DFT results

A Fe substitutional on Ga in Ag2Ga2TeSe3 [C2] was studied in r2SCAN+rVV10 with HSE06 band edges, where its zero phonon line (hole capture at charge -1) equals 0.95 eV, its relaxation energy (hole capture at charge -1) equals 0.09 eV, its emission peak if radiative (hole capture at charge -1) equals 0.86 eV and its emission width at 300 K (hole capture at charge -1) equals 0.16 eV.